First-principles data

We ran DFT-r2SCAN on ScGeF7 (space group P21/m) and found that its me* (DOS) is 3.4 m_e, its NC (300 K) is 1.5e+20 cm^-3, its gap to the next-higher conduction band is 0.23 eV, its hole effective mass mp* is 5.8 m_e, its hole density-of-states effective mass is 5.8 m_e and its valence band effective density of states Nv at room temperature is 3.5e+20 cm^-3. When pyrochlore Ta2Cd2O7 is calculated with DFT-r2SCAN, the me* (DOS) is 0.35 m_e, the NC (300 K) is 5.1e+18 cm^-3, the gap to the next-higher conduction band is 1.54 eV, the hole effective mass mp* is 2.1 m_e, the hole density-of-states effective mass is 14 m_e and the valence band effective density of states Nv at room temperature is 1.3e+21 cm^-3.